Calculations on rock-salt neptunium bismuthide with HSE06 yield a calculated bandgap energy of 0.00 eV.
With HSE06, we obtain for phosphorus oxynitride (space group I212121, no. 24) a calculated minimum vertical gap between the valence and conduction bands of 7.24 eV and a calculated band gap in the presence of spin-orbit coupling of 6.74 eV.
With r2SCAN, we obtain for Cs2PtPa3O12 (space group R-3m) an E_f of -2.58 eV/atom.
Calculations on ordered Na0.5Li0.5CuO2 (space group Cm, no. 8) with r2SCAN yield a per-atom electron population of the occupied Cu(3d) states of 9.0, a band center ε_3d − E_VBM of occupied Cu states of -3.28 eV, a per-atom electron population of the occupied O(2p) states of 5.1 and a band center ε_2p − E_VBM of occupied O states of -2.98 eV.
Calculations on free holes in Au3 P11 (space group Cm, no. 8) with HSE06 + spin-orbit coupling yield a maximum S²σ/τ at 300 K of 2.6 ×10¹⁰ W/(m K² s), a maximum S²σ/τ at 600 K of 9.6 ×10¹⁰ W/(m K² s) and a maximum S²σ/τ at 900 K of 21 ×10¹⁰ W/(m K² s).
Calculations on Ca2Pt3ZnSi4 (space group P-4m2) with r2SCAN (remark: metallic, and in good metals electrons carry most of the heat) yield a κ_e (Wiedemann–Franz, 300 K) of 30 W/mK, a bulk/shear modulus ratio of 2.87, a compressional wave velocity of 4.79 km s⁻¹, a v_t of 2.34 km s⁻¹, an average speed of sound of 2.63 km s⁻¹, a Debye temperature T_D of 302 K and a κ_L,min of 0.78 W/mK.
Calculations on ordered Rb0.25Li0.75US3 (space group Im-3, no. 204) with r2SCAN yield a total magnetic moment per atom of 0.00 μ_B/atom.
With r2SCAN, we obtain for As4 La2 Sc1 Zr1 (space group P2/m, no. 10) a color coordinate L* of 70, an a* coordinate in CIELAB color space of -2, a color parameter b* of 3 and a CIELAB chroma C* of 3.
Calculations on Gd1 Li1 Sn1 (space group P63mc, no. 186) with r2SCAN yield an average Bader charge of Li of 0.84 e, an average Bader charge of Gd of 1.41 e and an average Bader charge of Sn of -2.25 e.
With Boltzmann equation in PET-MAD, on a structure that the potential relaxed and DFT didn't, we obtain for Ge1 S1 Te1 (space group I41/acd, no. 142) (temperature: 300) an average lattice thermal conductivity at 300 K from the Boltzmann transport equation with a machine-learned potential of 0.45 W/mK, a largest eigenvalue of the κ_l tensor at 300 K (MLIP + BTE) of 0.49 W/mK, a lowest principal lattice thermal conductivity (LTC) at 300 K from a phonon BTE calculation with a machine learning potential (MLP) of 0.43 W/mK, a ratio of κ_L along the most conductive direction to that along the least conductive at 300 K (Boltzmann transport, ML interatomic potential) of 1.15, a mean phonon thermal conductivity κ_ph at 300 K for isotopically pure material (Boltzmann transport, machine-learned force field) of 0.46 W/mK and a mean ratio of phonon linewidth to phonon frequency at 300 K from the Boltzmann equation with MLIP force constants of 2.03 %.
With r2SCAN + spin-orbit coupling, we obtain for PbMgMnBr6 (space group P-31c) a magnetocrystalline anisotropy energy per unit volume of -0.042 MJ/m³ and an E_MAE of -0.069 meV per magnetic atom.
Calculations on Zr on La's site in La2NBr2F (space group Ibam) (in the growth that favours it most) with r2SCAN with HSE06 band edges (remark: further charges may be stable) yield an E_form at the VBM (q = +1) of -0.92 eV, an E_form at the VBM (q = 0) of 2.08 eV and an E_form at the VBM (q = -1) of 6.44 eV.